Compound  Symmetry  System  Theory  Remark  Result
Sr3SiO5  No. 130  site: Sr1  an estimate of Ce³⁺'s light (r2SCAN+U ΔSCF and a learned potential's force constants)  -  Ce(III) luminescence Stokes shift (est.) 0.37 eV; est. emission FWHM per band (Ce³⁺ doublet, 300 K) 246 meV
TiZnIn2  No. 123  Cu replacing Zn (Cu_Zn), on 1 of 8 sublattice sites  HSE06 hybrid DFT  -  near-Fermi-level density of states (DOS, window half-width ≈ 0.4 eV) 0.277 states/eV per atom
Ca2NiSi3  No. 69  -  r2SCAN meta-GGA  -  Ca 3d PDOS at EF (states/eV/Ca atom) 0.26; Ni 3d PDOS at EF (states/eV/Ni atom) 0.48; Si 3p PDOS at EF (states/eV/Si atom) 0.33
LaMnGeO5  No. 2  -  r2SCAN+U  -  occupation n_5d per La atom 1.1; centre of gravity of the occupied La 5d states with respect to the top of the valence band -3.63 eV; occupation n_4f per La atom 0.2; centre of gravity of the occupied La 4f states with respect to the top of the valence band -2.62 eV; occupation n_3d per Mn atom 4.9; centre of gravity of the occupied Mn 3d states with respect to the top of the valence band -3.45 eV
Y10Ta4O25  No. 6  -  r2SCAN meta-GGA  -  convex hull distance ΔE_hull 47 meV/atom; energy of cohesion 7.34 eV/atom; crystallographic density Dx 6.57 g cm⁻³; E_form (SOC) -3.644 eV/atom
CsYbS2  P63/mmc  at 300 K  r2SCAN+rVV10  -  a-axis lattice thermal conductivity of a single 100 nm grain 4.6 W/(m K); phonon thermal conductivity in the b direction inside one 100 nm grain 4.6 W/(m K); single-grain lattice thermal conductivity κl (c axis, 100 nm grain) 1.9 W/(m K)
Nb3W  No. 225  -  r2SCAN meta-GGA  -  electron-phonon resistivity at 300 K 11.2 μΩ·cm
CsHgGa2Br8  No. 148  -  HSE06 hybrid DFT  -  calculated energy gap 0.93 eV
Co7In  Fm-3m  at 5 GPa  DFT (PBEsol)  -  atomic volume 11.2 A^3/atom
Na2Cr2SnS6  No. 12  -  HSE06 hybrid DFT  -  calculated direct band gap 2.75 eV; calculated band gap with SOC 2.55 eV
HfTi3Bi2P2  P3m1  -  PET-MAD-S 1.6 (machine-learned potential)  -  G_Hill 66.49 GPa; Hill-averaged Young's modulus 165.7 GPa; stiffness matrix element C11 179.3 GPa; stiffness matrix element C12 65.81 GPa; stiffness matrix element C13 78.66 GPa; stiffness matrix element C33 172.8 GPa
YbBPO5  No. 154  -  r2SCAN meta-GGA  -  calculated energy gap 0.79 eV
Ca3CuGe3  No. 12  -  r2SCAN meta-GGA  -  Drude plasma energy ħΩ_p 2.62 eV; Fermi-surface rms average of vF 4.92 ×10⁵ m/s; electrical resistivity times electron MFP 36.8 ×10⁻¹⁶ Ω m²; ħω_p,min 1.60 eV; maximum plasma frequency 3.58 eV; resistivity–mean free path product along the best axis 21.5 ×10⁻¹⁶ Ω m²
PbGe11O16  No. 21  -  MACE-MPA-0 (machine-learned potential)  -  atomic volume 14.4 A^3/atom
Ti5Ru6Ga  No. 71  -  r2SCAN meta-GGA  -  formation energy from the elements -0.81 eV/atom
Sr3ZnCoO6  C2/c  at 600 K  r2SCAN+U  -  cubic anharmonic force as a percentage of the harmonic force at classical thermal displacements 20; percentage contribution of four-phonon processes to the scattering of heat-carrying phonons 13; off-diagonal contribution to lattice thermal conductivity in percent 31
C18H30CdN4O6S2 (001) surface  No. 2  H-terminated, with 2 H, OH, H and C2H2 beneath  r2SCAN+rVV10  -  mean in-plane tensile surface stress 0.1 N/m
amorphous As13Ga25Sb7Se55  -  -  r2SCAN+rVV10  a learned potential made the glass  dens. 4.846 g cm⁻³; Young's modulus 28.354 GPa; average CN 2.967; avg. bond length 2.474 Å; formation energy -0.392 eV/atom
SrAu3 (11-20) surface  No. 166  11.7 Å thick film  WC  -  near-Fermi-level density of states (DOS, window half-width ≈ 0.2 eV) 0.351 states/eV per atom
LiRhF6  No. 148  -  r2SCAN meta-GGA  -  15 component of the elastic stiffness tensor in Voigt notation -1.0 GPa
KBePO4  Pna21  holes  r2SCAN + SOC  -  peak relaxation-time-normalized power factor at 300 K 8.0 ×10¹⁰ W/(m K² s); peak relaxation-time-normalized power factor at 600 K 13 ×10¹⁰ W/(m K² s); peak relaxation-time-normalized power factor at 900 K 15 ×10¹⁰ W/(m K² s)
Ti4CrS4  No. 87  -  r2SCAN meta-GGA  -  atomic volume 15.7 A^3/atom
Sr2Ni3RhSb4  No. 115  -  r2SCAN meta-GGA  -  formation energy from the elements -0.61 eV/atom
Li4Mo3O8  No. 5  -  r2SCAN+U+rVV10  -  shear modulus of elasticity 30 GPa; Young's modulus 79 GPa
Y2NiPt3Al2  No. 156  -  r2SCAN meta-GGA  -  atomic volume 18.2 A^3/atom
TlH2PO3  No. 33  -  r2SCAN meta-GGA  -  maximum longitudinal piezoelectric coefficient e33* 0.01 C m⁻²; longitudinal d_max 5.6 pC/N; highest shear-mode piezoelectric charge coefficient 10.9 pC/N; hydrostatic d coefficient magnitude 4.9 pC/N; maximum g33 over all directions 85.5 mV m/N; largest squared thickness coupling factor 0.0 %
V3W2Cr  No. 65  -  r2SCAN + SOC  -  tungsten orbital moment m_orb for S ∥ c -0.010 μ_B; chromium orbital moment m_orb for S ∥ c -0.021 μ_B; Cr orbital moment for magnetization along the b axis -0.021 μ_B
LaYS3  No. 62  temperature: 600 K  r2SCAN+rVV10  -  lattice thermal conductivity along the a axis 0.82 W/(m K); LTC along the b-axis 0.74 W/(m K); κ_lat (c axis) 0.70 W/(m K)
TeAsCl  P63mc  -1.2% uniaxial strain along [1-100]  rVV10  -  lowest optical phonon frequency at Γ (imaginary shown as negative) 26.78 cm^-1
Ca2Ni3Ga  P63/mmc  -  r2SCAN meta-GGA  -  atomic volume 16.1 A^3/atom
Sc2AlF9  No. 164  -  r2SCAN meta-GGA  -  electron Fröhlich parameter αe 11.2; hole Fröhlich parameter αh 10.0; averaged LO-phonon energy ELO 69 meV
Ba2SrO3  Immm  (105) surface  r2SCAN meta-GGA  -  surface formation energy 0.53 J m-2